DFT results

Formula; Space group; Method; Drude plasma frequency [eV]; rms band velocity at the Fermi level [×10⁵ m/s]; Product of resistivity and mean free path [×10⁻¹⁶ Ω m²]; Minimum plasma frequency [eV]; Maximum plasma frequency [eV]; Figure of merit ρλ along the optimal transport axis [×10⁻¹⁶ Ω m²]
CaPtGa2Al; Imm2; DFT (r2SCAN); 5.81; 8.28; 12.7; 5.66; 5.94; 11.9